Q: What does PBEsol+DMFT give for the (100) surface of FeNbGe2 (space group P4/nmm) (5.4 Å film)?
A: The largest lasting moment of a d shell in the paramagnet is 1.725 μB, the largest instantaneous moment of a d shell is 2.304 μB and the mass enhancement of the quasiparticles is 3.319.

Task: estimate the SevenNet-0 (machine-learned potential) result for Ti4N3 (space group #139).
Answer: formation energy -1.65 eV per atom

Q: What does HSE06 with spin–orbit coupling give for Ca3W2N6 (space group I4/mmm)?
A: The undoped conductivity over relaxation time (a, 300 K) is 120 ×10¹⁸ per Ω m s, the undoped conductivity over relaxation time (a, 600 K) is 130 ×10¹⁸ per Ω m s and the undoped conductivity over relaxation time (a, 900 K) is 130 ×10¹⁸ per Ω m s.

Q: What does r2SCAN+rVV10 give for the (010) facet of Ga6Mn5 (space group #71) (film thickness 9.2 Å)?
A: The work function is 4.25 eV.

Task: estimate the r2SCAN meta-GGA result for Au4Zn3In (space group Pmma).
Answer: resistivity times mean free path along worst axis 11.9 ×10⁻¹⁶ Ω m²

Task: estimate the r2SCAN meta-GGA result for Ta2Se3 (space group C2/m).
Answer: electrons per atom (filled shells, Ta 5d) 4.0, band centre from the Fermi level (filled shells, Ta 5d) -3.02 eV, electrons per atom (filled shells, Se 4p) 4.4 and band centre from the Fermi level (filled shells, Se 4p) -4.07 eV

Task: estimate the r2SCAN meta-GGA result for Al15Cu2Pt3La5 (space group #107).
Answer: mean Bader basin volume (La) 22.5 Å³, mean Bader basin volume (Pt) 36.0 Å³, mean Bader basin volume (Cu) 25.8 Å³ and mean Bader basin volume (Al) 15.4 Å³

Task: estimate the r2SCAN meta-GGA result for wurtzite GaN (space group P63mc) (+2% biaxial strain in the (11-20) plane).
Answer: long-wavelength refractive index (mean over directions) 2.363
Measurements on unstrained GaN (hexagonal, P63mc) find a refractive index of 2.4.

Q: What does r2SCAN meta-GGA give for AlAgBa (space group #12)?
A: The formation energy is -0.25 eV per atom.

Q: What does DD-RSH-CAM give for the v_C defect in 15R-silicon carbide (on the 3a site, fractional coordinates 0, 0, 0.32)?
A: The transition level above valence band (-1/-2) is 3.05 eV and the transition level below conduction band (-1/-2) is 0.02 eV.

Task: estimate the r2SCAN meta-GGA result for strontium zirconate (space group #62) (under uniaxial strain of +2.4% in the [100] direction, other dimensions fixed).
Answer: energy relative to the unstrained cell 6.598 meV/atom and uniaxial stress, positive in tension 6.243 GPa

Q: What does r2SCAN, for the best-conducting or the mean polarisation give for Sr2FeMoO6 (space group I4/m)?
A: The energy of the lowest plasmon for the best-conducting or the mean polarisation is 1.27 eV.

Q: What does PET-MAD-S 1.6 (machine-learned potential) give for AuLiP2 (space group #12)?
A: The bulk modulus is 43 GPa.

Task: estimate the SCAN+rVV10 result for AlGa2Ti (space group #119).
Answer: volume 15.3 Å³ per atom

Task: estimate the r2SCAN meta-GGA result for RuCo3 (space group #187) (temperature: 300 K).
Answer: frequency below which heat is carried (50%) 141 cm-1 and frequency below which heat is carried (90%) 196 cm-1

Q: What does r2SCAN meta-GGA give for the (103) facet of PdRe (space group #123)?
A: The work function is 4.69 eV.

Task: estimate the r2SCAN meta-GGA result for TiCu deposited on GaAs (001).
Answer: interface energy -0.25 J/m²

Q: What does HSE06 hybrid DFT give for ZnNi3Th2Si4 (space group #115)?
A: The theoretical band gap is 0.00 eV.

Task: estimate the r2SCAN+rVV10 result for W2NCl9 (space group P21/c).
Answer: energy above hull 1 meV/atom, cohesive energy 3.85 eV/atom, density 3.93 g/cm³ and formation energy with spin-orbit coupling -1.060 eV/atom

Task: estimate the r2SCAN meta-GGA result for Sr2InRuO6 (space group P21/c) (at 300 K).
Answer: lattice thermal conductivity within one 100 nm grain (a) 2.7 W/(m K), lattice thermal conductivity within one 100 nm grain (b) 2.6 W/(m K) and lattice thermal conductivity within one 100 nm grain (c) 2.7 W/(m K)

Q: What does r2SCAN meta-GGA give for Ca2Pt4CuGe3 (space group P-4m2)?
A: The electrons per atom (filled shells, Pt 5d) is 9.1, the band centre from the Fermi level (filled shells, Pt 5d) is -3.90 eV, the electrons per atom (filled shells, Cu 3d) is 9.8, the band centre from the Fermi level (filled shells, Cu 3d) is -2.69 eV, the electrons per atom (filled shells, Ge 4s) is 1.5 and the band centre from the Fermi level (filled shells, Ge 4s) is -9.35 eV.

Task: estimate the r2SCAN meta-GGA result for In4Pd2IrBa (space group #166).
Answer: electrons per atom (filled shells, In 5s) 1.2, band centre from the Fermi level (filled shells, In 5s) -5.73 eV, electrons per atom (filled shells, In 5p) 2.2 and band centre from the Fermi level (filled shells, In 5p) -3.03 eV

Task: estimate the r2SCAN+rVV10 result for FeSeSN3Cl2 (space group #2).
Answer: volume 18.4 Å³ per atom

Q: What does r2SCAN meta-GGA give for Rh13Cr3 (space group #38)?
A: The states at the Fermi level per eV per atom of its element (Cr 3d) is 0.67 and the states at the Fermi level per eV per atom of its element (Rh 4d) is 0.93.

Task: estimate the HSE06 hybrid DFT result for the (11-20) facet of MnNiCa3O6 (space group #167) (top layer 2 Ca, then 2 O, from the bulk band edges).
Answer: surface electron affinity 0.69 eV

Q: What does r2SCAN+rVV10 give for AgK2CsO2 (space group #139)?
A: The theoretical least direct gap is 2.02 eV.

Q: What does r2SCAN+rVV10 give for Sn3CoBr3 (space group #11)?
A: The volume is 25.9 Å³ per atom.

Task: estimate the r2SCAN meta-GGA result for RbSrPO4 (space group Pnma).
Answer: energy above hull 0.0 meV/atom, cohesive energy 5.34 eV/atom and density 4.33 g/cm³

Task: estimate the r2SCAN shifted to the HSE06 gap result for RbAg3S2 (space group C2/m).
Answer: refractive index at 589 nm (along b) 2.63, refractive index at 589 nm (perpendicular to the bc plane) 2.64 and refractive index at 589 nm (along c) 2.81

Q: What does r2SCAN meta-GGA give for the v_Cu^{0} defect in Cu2Zr3P4 (space group #166) (in the copper-rich limit)?
A: The formation energy is 0.39 eV.

Q: What does r2SCAN meta-GGA give for AuPd6Te (space group #225)?
A: The formation energy is -0.15 eV per atom.

Q: What does HSE06 hybrid DFT give for Zr3TiO8 (space group Ia-3)?
A: The volume is 10.8 Å³ per atom.